When Li₄UO₅ in I4/m is calculated with HSE06, the volume of the unit cell (Z = 2) is 198.3 Å³.
When BeAl₆O₁₀ in P2₁/c is calculated with HSE06, the volume of the unit cell (Z = 8) is 1172 Å³ and the volume per atom is 8.620 Å³.
We ran PBE on Y₂ScAlN₄ in R3̄m and found that its volume of the unit cell (hexagonal axes, 24 atoms) is 296.4 Å³ and its volume per atom is 12.35 Å³.
When WV₃C₄ in P3̄m1 is calculated with GFN1-xTB (tight binding), the volume of the unit cell is 73.58 Å³, the number of formula units Z is 1 and the volume per atom is 9.197 Å³.